Computed values

[r2SCAN+U] MoBO3 [R-3c], temperature: 300 (remark: without scattering by spins): largest eigenvalue of κ_lat (r2SCAN+U, phonon BTE, T = 300 K) = 39.19 W/m-K, directionally averaged isotopically pure lattice thermal conductivity κ_lat at 300 K from the Boltzmann transport equation with r²SCAN+U = 40.67 W/m-K, a-axis lattice thermal conductivity κ_lat at 300 K (r2SCAN+U, phonon BTE) = 39.19 W/m-K, lattice thermal conductivity along the b axis at 300 K (BTE, r2SCAN+U) = 39.19 W/m-K, κph ∥ c (300 K, BTE, r2SCAN with Hubbard U) = 34.44 W/m-K
[r2SCAN+U] CsCuO [Cmcm, No. 63], temperature: 300: largest eigenvalue of κ_lat (r2SCAN+U, phonon BTE, T = 300 K) = 2.25 W/m-K, directionally averaged isotopically pure lattice thermal conductivity κ_lat at 300 K from the Boltzmann transport equation with r²SCAN+U = 1.39 W/m-K, relative weight of four-phonon processes in the scattering of heat-conducting phonons at 300 K (r2SCAN+U Boltzmann transport) = 19.0 %, phonon mean free path at 50% cumulative lattice thermal conductivity at 300 K (BTE, r2SCAN+U) = 6.2 nm, a-axis lattice thermal conductivity κ_lat at 300 K (r2SCAN+U, phonon BTE) = 1.13 W/m-K, lattice thermal conductivity along the b axis at 300 K (BTE, r2SCAN+U) = 0.77 W/m-K